formula	space group	functional	result
LaInZnSn	Pmmm	DFT (PBEsol)	unit cell volume (Z = 1) 97.79 Å³; volume per atom 24.45 Å³
C4H5N3S	P21/c	r2SCAN+rVV10	unit cell volume 552.8 Å³; number of atoms in the cell 52
Bi₂O₂Se	I4/mmm	HSE06+D3	unit cell volume 175.9 Å³; number of formula units Z 2; volume per atom 17.59 Å³
SrZrF₆	Fm3̄m	DFT (PBEsol)	unit cell volume 688.0 Å³; number of formula units Z 4
open-framework Si (Si24)	Cmcm	r2SCAN meta-GGA	unit cell volume (24 atoms) 520.8 Å³
Cd4MgS5	I-4m2	PET-OMAD-S (machine-learned potential)	unit cell volume 485.5 Å³; number of atoms in the cell 20
Ni₅Pd₃₀B₄	I4/m	DFT (PBEsol)	unit cell volume (Z = 2) 1048 Å³
Ca2Sb	I4/mmm	r2SCAN+rVV10	unit cell volume (12 atoms) 374.0 Å³
YIrSb	Pnma	r2SCAN meta-GGA	unit cell volume (12 atoms) 254.6 Å³
Sr₂ZnF₆	I4/mmm	r2SCAN meta-GGA	unit cell volume (Z = 2) 246.2 Å³; volume per atom 13.68 Å³
LiGeN	P6₃mc	DFT-LDA	unit cell volume (Z = 2) 69.95 Å³
MgV₆O₅F₁₉	P1	r2SCAN+U+rVV10	unit cell volume (Z = 1) 383.8 Å³; volume per atom 12.38 Å³